Compound, Symmetry, Case, Theory, Result, experiment
tetragonal intermetallic Ba₄LaMg₅, "P4/mmm, No. 123", -, r2SCAN, convex hull distance ΔE_hull 33 meV/atom; cohesion energy 2.12 eV atom⁻¹; total DOS at the Fermi energy 0.78 per eV per atom; bare Sommerfeld coefficient 18.4 mJ/(mol K²); crystallographic density Dx 3.39 g cm⁻³, -
hexagonal intermetallic La₆RhAl₂, "P-62m, No. 189", -, r2SCAN, convex hull distance ΔE_hull 60 meV/atom; cohesion energy 4.39 eV atom⁻¹; total DOS at the Fermi energy 1.19 per eV per atom; bare Sommerfeld coefficient 25.29 mJ/(mol K²); crystallographic density Dx 6.06 g cm⁻³, -
hexagonal ScNi₂Ge (scandium nickel germanide), "P6₃/mmc, No. 194", -, r2SCAN, convex hull distance ΔE_hull 27 meV/atom; cohesion energy 4.94 eV atom⁻¹; total DOS at the Fermi energy 0.51 per eV per atom; bare Sommerfeld coefficient 4.76 mJ/(mol K²); crystallographic density Dx 6.91 g cm⁻³, -
NiCuIn, F-43m, on the lattice of NiAuIn, PBEsol+DMFT, electronic heat capacity coefficient 4.875 mJ/(mol K²), -
orthorhombic Ca₈PbCu₇F₃₂ (calcium lead copper fluoride), "Cmmm, No. 65", -, "r2SCAN+U, quasi-harmonic to first order, at constant pressure, with the electrons' part, if any", heat capacity at constant pressure at 300 K (r2SCAN+U) 1056 J/(mol K), -
Hf3TiC4, I4/mmm, -, PBEsol+DMFT, electronic heat capacity coefficient 2.800 mJ/(mol K²), -
orthorhombic MnScInS₄ (manganese scandium indium sulfide), "Imma, No. 74", -, r2SCAN, convex hull distance ΔE_hull 27 meV/atom; cohesion energy 4.44 eV atom⁻¹; total DOS at the Fermi energy 0.009 per eV per atom; bare Sommerfeld coefficient 0.14 mJ/(mol K²); crystallographic density Dx 3.73 g cm⁻³, -
tetragonal CuBe₄O₅ (copper beryllium oxide), "P4₂/mmc, No. 131", -, "harmonic phonons (r2SCAN+U, with PBEsol+U's Born charges)", "largest imaginary phonon frequency (r2SCAN+U, reported as negative, 0 if none) 0 cm-1; phonon ω_max (r2SCAN+U) 1068 cm-1; centroid of the r2SCAN+U phonon DOS 568 cm-1; r2SCAN+U top-to-bottom frequency ratio of the first phonon gap (1 if gapless) 1; zero-point vibrational energy (ZPVE) calculated with r2SCAN+U 105.6 meV/atom; vibrational entropy at 298 K (r2SCAN+U) 91 J/(mol K)", -
orthorhombic Al₂Ga₂N₃As, "Cmm2, No. 35", -, PET-OMAD-S (machine-learned potential), lowest q = 0 optical phonon frequency ν_opt (minus sign if imaginary) 128.0 cm-1; direction-averaged CLTE at 300 K 4.883 ×10⁻⁶ K⁻¹; Grüneisen constant γ at 300 K 0.865; constant-pressure heat capacity (Cp) at 300 K 154.08 J/(mol K); absolute entropy at 298.15 K 149.84 J/(mol K), -
SnNbS2, P-6m2, -, r2SCAN, convex hull distance ΔE_hull 106 meV/atom; cohesion energy 4.78 eV atom⁻¹; total DOS at the Fermi energy 0.25 per eV per atom; bare Sommerfeld coefficient 2.40 mJ/(mol K²); crystallographic density Dx 5.64 g cm⁻³; DFT+SOC formation energy -0.876 eV atom⁻¹, "SnNbS2 (P63/mmc): density 5.51 g/cm³ (X-ray density, X-ray powder diffraction)"
tetragonal intermetallic CrRh₆Ga, "P4/mmm, No. 123", -, r2SCAN, convex hull distance ΔE_hull 24 meV/atom; cohesion energy 5.11 eV atom⁻¹; total DOS at the Fermi energy 0.83 per eV per atom; bare Sommerfeld coefficient 15.68 mJ/(mol K²); crystallographic density Dx 11.28 g cm⁻³, -
hexagonal Rb₃OI, "P6₃/mmc, No. 194", -, r2SCAN+rVV10, 50 K vibrational entropy 64.0 J/(mol K); 100 K vibrational entropy 126.5 J/(mol K); 200 K vibrational entropy 202.5 J/(mol K); 298 K vibrational entropy 250.0 J/(mol K); 600 K vibrational entropy 336.0 J/(mol K); 1000 K vibrational entropy 399.0 J/(mol K), -
Tl2PaZr2Se6, C2/m, -, r2SCAN+rVV10, convex hull distance ΔE_hull 56 meV/atom; cohesion energy 4.89 eV atom⁻¹; total DOS at the Fermi energy 0.27 per eV per atom; bare Sommerfeld coefficient 7.2 mJ/(mol K²); crystallographic density Dx 6.89 g cm⁻³; DFT+SOC formation energy -1.250 eV atom⁻¹, -
FeSn(PO4)2, P21/m, -, r2SCAN+U, heat capacity at constant volume (50 K) 26 J/(mol K); heat capacity at constant volume (100 K) 79 J/(mol K); heat capacity at constant volume (200 K) 152 J/(mol K); heat capacity at constant volume (298 K) 197 J/(mol K); heat capacity at constant volume (600 K) 259 J/(mol K); heat capacity at constant volume (1000 K) 283 J/(mol K), -
orthorhombic Cr₃C₂ (chromium carbide), "Cmcm, No. 63", -, r2SCAN, convex hull distance ΔE_hull 27 meV/atom; cohesion energy 5.12 eV atom⁻¹; total DOS at the Fermi energy 0.40 per eV per atom; bare Sommerfeld coefficient 4.65 mJ/(mol K²); crystallographic density Dx 6.54 g cm⁻³, "Cr3C2 (Pnma): cohesive energy 5.59 eV per atom (from measured formation heat and elemental cohesive energies); Cr3C2 (orthorhombic, Pnma): density 6.68 g/cm³ (theoretical density)"
triclinic RbK₆NaO (rubidium potassium sodium oxide), "P1, No. 1", -, r2SCAN, convex hull distance ΔE_hull 43 meV/atom; cohesion energy 1.46 eV atom⁻¹; total DOS at the Fermi energy 0.54 per eV per atom; bare Sommerfeld coefficient 11.43 mJ/(mol K²); crystallographic density Dx 1.18 g cm⁻³, -
monoclinic Ca₂Pd₃Ge₂ (calcium palladium germanide), "C2/m, No. 12", -, r2SCAN, convex hull distance ΔE_hull 63 meV/atom; cohesion energy 4.21 eV atom⁻¹; total DOS at the Fermi energy 0.26 per eV per atom; bare Sommerfeld coefficient 4.27 mJ/(mol K²); crystallographic density Dx 6.59 g cm⁻³, -
orthorhombic CeAsS, "Pnma, No. 62", -, r2SCAN, convex hull distance ΔE_hull 0.0 meV/atom; cohesion energy 5.09 eV atom⁻¹; total DOS at the Fermi energy 0.21 per eV per atom; bare Sommerfeld coefficient 1.47 mJ/(mol K²); crystallographic density Dx 5.94 g cm⁻³, -
VNi2Ag, P4/mmm, -, PBEsol+DMFT, electronic heat capacity coefficient 12.144 mJ/(mol K²), -
PdAu, Pm-3m, -, PBEsol+DMFT, electronic heat capacity coefficient 2.912 mJ/(mol K²), -
tetragonal intermetallic LuNbOs₂, "P4/mmm, No. 123", -, r2SCAN, convex hull distance ΔE_hull 0.0 meV/atom; cohesion energy 7.14 eV atom⁻¹; total DOS at the Fermi energy 0.18 per eV per atom; bare Sommerfeld coefficient 1.72 mJ/(mol K²); crystallographic density Dx 15.67 g cm⁻³; DFT+SOC formation energy -0.388 eV atom⁻¹, -
trigonal Sc₃GaAl₂N₆ (scandium gallium aluminum nitride), "P-3m1, No. 164", -, r2SCAN, direction-averaged CLTE at 300 K 8.344 ×10⁻⁶ K⁻¹; Grüneisen constant γ at 300 K 1.936; constant-pressure heat capacity (Cp) at 300 K 222.7 J/(mol K); absolute entropy at 298.15 K 189.2 J/(mol K), -
hexagonal intermetallic Sr₂IrGa₃, "P6₃/mmc, No. 194", -, r2SCAN, convex hull distance ΔE_hull 35 meV/atom; cohesion energy 3.78 eV atom⁻¹; total DOS at the Fermi energy 0.43 per eV per atom; bare Sommerfeld coefficient 6.06 mJ/(mol K²); crystallographic density Dx 7.53 g cm⁻³; DFT+SOC formation energy -0.569 eV atom⁻¹, -
hexagonal Tb₅Zr₃Ni₁₆As₁₂ (terbium zirconium nickel arsenide), "P-62m, No. 189", -, r2SCAN, convex hull distance ΔE_hull 0.0 meV/atom; total DOS at the Fermi energy 0.50 per eV per atom; bare Sommerfeld coefficient 42.1 mJ/(mol K²); crystallographic density Dx 8.85 g cm⁻³, -
tetragonal intermetallic SrMg₂Zn, "P4/nmm, No. 129", -, r2SCAN, convex hull distance ΔE_hull 53 meV/atom; cohesion energy 1.77 eV atom⁻¹; total DOS at the Fermi energy 0.57 per eV per atom; bare Sommerfeld coefficient 5.36 mJ/(mol K²); crystallographic density Dx 3.10 g cm⁻³, -
tetragonal ordered Mg₀.₅Hg₀.₅S, "P-4m2, No. 115", -, r2SCAN, heat capacity at constant volume (50 K) 15.2 J/(mol K); heat capacity at constant volume (100 K) 27.4 J/(mol K); heat capacity at constant volume (200 K) 40.8 J/(mol K); heat capacity at constant volume (298 K) 45.4 J/(mol K); heat capacity at constant volume (600 K) 48.6 J/(mol K); heat capacity at constant volume (1000 K) 49.4 J/(mol K), -
orthorhombic intermetallic Ca₂PtPdPb₄, "Amm2, No. 38", -, PBEsol+DMFT, electronic heat capacity coefficient 6.440 mJ/(mol K²), -
monoclinic intermetallic Ca₃RhCu, "P2₁/m, No. 11", -, PBEsol+DMFT, electronic heat capacity coefficient 3.450 mJ/(mol K²), -
tetragonal intermetallic MgHg₂, "I4/mmm, No. 139", -, r2SCAN, convex hull distance ΔE_hull 19 meV/atom; cohesion energy 1.01 eV atom⁻¹; total DOS at the Fermi energy 0.25 per eV per atom; bare Sommerfeld coefficient 1.80 mJ/(mol K²); crystallographic density Dx 10.84 g cm⁻³; DFT+SOC formation energy -0.184 eV atom⁻¹, "formation enthalpy -60.5 kJ/mol (298 K, Knudsen effusion mass spectrometry)"
orthorhombic In₂BaTe₂S₂, "Cccm, No. 66", -, r2SCAN+rVV10, 50 K vibrational entropy 56.0 J/(mol K); 100 K vibrational entropy 127.4 J/(mol K); 200 K vibrational entropy 227.5 J/(mol K); 298 K vibrational entropy 292.6 J/(mol K); 600 K vibrational entropy 411.6 J/(mol K); 1000 K vibrational entropy 500.5 J/(mol K), -
cubic Al₂Y₆CO, "Fm-3m, No. 225", -, r2SCAN, convex hull distance ΔE_hull 0.0 meV/atom; cohesion energy 5.29 eV atom⁻¹; total DOS at the Fermi energy 0.41 per eV per atom; bare Sommerfeld coefficient 9.6 mJ/(mol K²); crystallographic density Dx 4.62 g cm⁻³, -
trigonal intermetallic Ti₃NbSn₂, "P-3m1, No. 164", -, r2SCAN, convex hull distance ΔE_hull 0.0 meV/atom; cohesion energy 4.88 eV atom⁻¹; total DOS at the Fermi energy 0.54 per eV per atom; bare Sommerfeld coefficient 7.68 mJ/(mol K²); crystallographic density Dx 7.21 g cm⁻³; DFT+SOC formation energy -0.379 eV atom⁻¹, -